Simulation summary

compound & space group & method & largest Stoner product \\
\hline
AlTc2ReTh2 & Cmcm & linear response in LDA & 0.57 \\